Simulation summary

Q: What does r2SCAN+U give for U3O8 [Ama2]?
A: The unit-cell volume (44 atoms) is 672.3 Å³.

Task: estimate the r2SCAN+U result for Cu3NbO4 [I23, No. 197].
Answer: cell volume V (64 atoms) 854.4 Å³